SrPt$_{5}$Si (P4/mmm) by r2SCAN => volume of the unit cell 119.7 Å³, number of atoms in the cell 7
Nb2VS4 (Pbcm) by r2SCAN+rVV10 => volume of the unit cell 476.8 Å³, number of formula units Z 4
3R-ZrCl$_{2}$ (R3m) by rVV10 => volume of the unit cell (hexagonal axes, Z = 3) 196.7 Å³, volume per atom 21.86 Å³
cubic Dy$_{2}$O$_{3}$ by BLYP => volume of the unit cell 1252 Å³, number of atoms in the cell 80
Nb$_{2}$PtPd$_{3}$ (Pmm2) by PBEsol => volume of the unit cell (Z = 1) 91.78 Å³, volume per atom 15.30 Å³
Pb$_{15}$GdPS$_{15}$ (I4mm) by r2SCAN+rVV10 => volume of the unit cell (64 atoms) 1674 Å³
Lu$_{2}$S$_{2}$BrI (Pmm2) by MACE-MPA-0+D3(BJ) (machine-learned potential) => volume of the unit cell 177.0 Å³, number of formula units Z 1, volume per atom 29.50 Å³
LuNiP (I4$_{1}$md) by r2SCAN => volume of the unit cell 191.0 Å³, number of atoms in the cell 12
CaGaN (P4/nmm) by PBEsol => volume of the unit cell (Z = 2) 93.49 Å³
sodalite-type Ca$_{4}$Al$_{6}$O$_{13}$ by PBE => volume of the unit cell (Z = 2) 698.7 Å³
Y$_{4}$O$_{2}$IBr$_{3}$ (Cm) by rev-vdW-DF2 => volume of the unit cell 526.5 Å³, number of formula units Z 2
Li$_{2}$Ta$_{4}$O$_{11}$ (R$\bar{3}$c) by r2SCAN+rVV10 => volume of the unit cell (hexagonal axes, Z = 6) 1216 Å³, volume per atom 11.92 Å³
Li$_{7}$NiN$_{2}$ (R$\bar{3}$m) by r2SCAN => volume of the unit cell (hexagonal axes) 846.0 Å³, number of formula units Z 6
CaPtNiGe$_{2}$ (F222) by r2SCAN => volume of the unit cell (Z = 4) 353.1 Å³
Ni$_{7}$GeSb$_{2}$ (I4/mmm) by r2SCAN => volume of the unit cell (Z = 2) 273.8 Å³, volume per atom 13.69 Å³
MnFeNi$_{4}$Rh$_{2}$ (P4/mmm) by r2SCAN => volume of the unit cell (Z = 1) 96.00 Å³, volume per atom 12.00 Å³
MoP$_{2}$ (C2/m) by PBEsol => volume of the unit cell (Z = 4) 171.7 Å³
CaMgS$_{2}$ (Imma) by PET-MAD-S 1.6 (machine-learned potential) => volume of the unit cell (32 atoms) 653.6 Å³
Co$_{2}$AlSi (P4/mmm) by SevenNet-0 (machine-learned potential) => volume of the unit cell (Z = 1) 44.91 Å³, volume per atom 11.23 Å³
TaPt (P4/mmm) by rMS-RPBEl => volume of the unit cell 31.86 Å³, number of atoms in the cell 2
PbSe$_{2}$ (Pnnm) by PBEsol => volume of the unit cell (Z = 2) 184.7 Å³
MgBi (P$\bar{6}$m2) by r2SCAN (remark: doubtful: it relaxed to a cell whose proportions differ from the given one's by over 8%) => volume of the unit cell 55.33 Å³, number of formula units Z 1, volume per atom 27.66 Å³
EuB$_{2}$Se$_{4}$ (R$\bar{3}$) by PBE+U => volume of the unit cell (hexagonal axes, Z = 9) 1686 Å³, volume per atom 26.76 Å³
Mg2Mn2S3Se (R-3m) by PET-OMat-S (machine-learned potential) (remark: not the ground state) => volume of the unit cell (hexagonal axes) 442.2 Å³, number of formula units Z 3, volume per atom 18.43 Å³
YIn$_{4}$N$_{5}$ (C2/m) by r2SCAN => volume of the unit cell 260.6 Å³, number of atoms in the cell 20
TiS2 (P63/mmc) by r2SCAN+D3(BJ) => volume of the unit cell 115.4 Å³, number of atoms in the cell 6
titanite-type MnSi$_{2}$O$_{5}$ by r2SCAN+U => volume of the unit cell (32 atoms) 311.0 Å³, volume per atom 9.720 Å³
V$_{3}$Cr$_{5}$Ag$_{2}$ (P4mm) by r2SCAN => volume of the unit cell (Z = 1) 141.3 Å³, volume per atom 14.13 Å³
Ga$_{4}$SbAs$_{2}$P (P$\bar{4}$2m) by PBEsol+D3(BJ) => volume of the unit cell 184.3 Å³, number of formula units Z 1
Ca$_{2}$InNbO$_{6}$ (P2$_{1}$/c) by HSE06 => volume of the unit cell 249.0 Å³, number of formula units Z 2
Cs$_{2}$Rh$_{2}$NiS$_{4}$ (Fmmm) by r2SCAN => volume of the unit cell 924.0 Å³, number of atoms in the cell 36, volume per atom 25.67 Å³
Ce$_{6}$Si$_{4}$S$_{17}$ (P$\bar{1}$) by revPBE+D3 => volume of the unit cell 1209 Å³, number of formula units Z 2, volume per atom 22.39 Å³